Computed values

SrCu2Au4 (I4/mmm) | r2SCAN | optical absorption per unit volume of a small spherical particle in water between 400 and 700 nm 24 μm²/μm³ | optical absorption per unit volume of a small spherical particle in water between 700 and 1350 nm 4.1 μm²/μm³
beta-cristobalite SiO2 (I-42d), +2.4% biaxial strain in the (100) plane, other dimensions held | r2SCAN | strain energy 5.304 meV atom⁻¹ | average of the two in-plane principal stresses (tension taken as positive) 2.630 GPa
CeZrF7 (P21) | r²SCAN+U | main component V_zz of the EFG tensor at Zr 1.66 ×10²¹ V/m² | quadrupole asymmetry parameter for zirconium 0.80 | Zr quadrupolar coupling constant C_Q (absolute value) 7.08 MHz | highest ν_NQR(Zr) 1.93 MHz
CaLaPdGe2 (C2/m) | r2SCAN | 3d-projected local density of states at the Fermi level per eV per calcium atom 0.24 | 5d-projected local density of states at the Fermi level per eV per lanthanum atom 0.57 | 4f-projected local density of states at the Fermi level per eV per lanthanum atom 0.081 | 4d-projected local density of states at the Fermi level per eV per palladium atom 0.27 | 4s-projected local density of states at the Fermi level per eV per germanium atom 0.011 | 4p-projected local density of states at the Fermi level per eV per germanium atom 0.50
Sc8Fe2Al (C2/m) | r2SCAN | average volume per atom 21 Å³/atom
Zr2CuSi2PSe (P4/nmm) | r²SCAN+rVV10 | density ρ 5.90 g/cc | energy relative to competing phases 6 meV atom⁻¹ | cohesive energy E_c 5.56 eV atom⁻¹ | electronic density of states at the Fermi level N(E_F) 0.12 per eV per atom
rhenium(0001) on top of strontium molybdate (112) | r²SCAN+rVV10 (remark: this method failed a lab check: a work of adhesion's change between two substrates) | reversible work per unit area to separate the interface into two free surfaces 1.01 J m-2 | work of adhesion W_ad (at most 2γ_metal) 1.01 J m-2 | wetting angle 133 deg
ordered In2Sb0.5P0.5Bi (I-4), ε_biax = +3% in the (001) plane | MACE-MPA-0 (machine-learned potential) | average volume per atom 36 Å³/atom